{"compound": "ZnRuTeO6", "space_group": "P42nm, #102", "method": "r²SCAN", "unsigned on-site spin magnetic moment (Ru, w/ SOC) [μ_B]": 1.13}
{"compound": "Cs4La3PuS8", "space_group": "R-3m, #166", "method": "r²SCAN+rVV10", "unsigned on-site spin magnetic moment (Pu, w/ SOC) [μ_B]": 4.58, "total spin moment (SOC included) [μB per formula unit]": 4.85}
{"compound": "PaNi2H6", "space_group": "P6/mmm, #191", "method": "r²SCAN", "unsigned on-site spin magnetic moment (Pa, w/ SOC) [μ_B]": 0.71, "total spin moment (SOC included) [μB per formula unit]": 1.42}
{"compound": "BiCo(PO4)2", "space_group": "P-3m1, #164", "method": "r²SCAN+U", "unsigned on-site spin magnetic moment (Co, w/ SOC) [μ_B]": 3.09}
{"compound": "Co2Sn3", "space_group": "R-3c, #167", "method": "r²SCAN", "unsigned on-site spin magnetic moment (Co, w/ SOC) [μ_B]": 0.86, "total spin moment (SOC included) [μB per formula unit]": 1.49}
{"compound": "NiSbF5", "space_group": "P-1", "method": "r²SCAN+U", "unsigned on-site spin magnetic moment (Ni, w/ SOC) [μ_B]": 1.74}
{"compound": "ScNpBr6", "space_group": "C2/m, #12", "method": "r²SCAN+rVV10", "unsigned on-site spin magnetic moment (Np, w/ SOC) [μ_B]": 3.61, "total spin moment (SOC included) [μB per formula unit]": 3.88}
{"compound": "CoIr", "space_group": "C2/m, #12", "method": "r²SCAN", "unsigned on-site spin magnetic moment (Co, w/ SOC) [μ_B]": 2.09, "unsigned on-site spin magnetic moment (Ir, w/ SOC) [μ_B]": 0.52, "total spin moment (SOC included) [μB per formula unit]": 2.48}
{"compound": "Mn(NH3)2I2", "space_group": "C2/m", "method": "r²SCAN+U+rVV10", "unsigned on-site spin magnetic moment (Mn, w/ SOC) [μ_B]": 4.19}
{"compound": "Sr6UO8", "space_group": "Fm-3m", "method": "r²SCAN+U", "unsigned on-site spin magnetic moment (U, w/ SOC) [μ_B]": 1.53, "total spin moment (SOC included) [μB per formula unit]": 1.90}
{"compound": "CsBaPuCl6", "space_group": "P-31c", "method": "r²SCAN+U", "unsigned on-site spin magnetic moment (Pu, w/ SOC) [μ_B]": 4.56, "total spin moment (SOC included) [μB per formula unit]": 4.86}
{"compound": "Ba4PuNb3O12", "space_group": "Im-3m, #229", "method": "r²SCAN", "unsigned on-site spin magnetic moment (Pu, w/ SOC) [μ_B]": 3.86, "unsigned on-site spin magnetic moment (Nb, w/ SOC) [μ_B]": 0.31, "total spin moment (SOC included) [μB per formula unit]": 6.61}
{"compound": "K2TaWO6", "space_group": "Fm-3m, #225", "method": "r²SCAN+U", "unsigned on-site spin magnetic moment (W, w/ SOC) [μ_B]": 0.33}
{"compound": "Sc2InPuO8", "space_group": "Cmmm, #65", "method": "r²SCAN+U", "unsigned on-site spin magnetic moment (Pu, w/ SOC) [μ_B]": 1.14}
{"compound": "PuVF6", "space_group": "C2/m", "method": "r²SCAN+U", "unsigned on-site spin magnetic moment (Pu, w/ SOC) [μ_B]": 4.23, "unsigned on-site spin magnetic moment (V, w/ SOC) [μ_B]": 1.56, "total spin moment (SOC included) [μB per formula unit]": 6.85}
{"compound": "CrPd2Pt5", "space_group": "I4/mmm, #139", "method": "r²SCAN", "unsigned on-site spin magnetic moment (Cr, w/ SOC) [μ_B]": 3.05}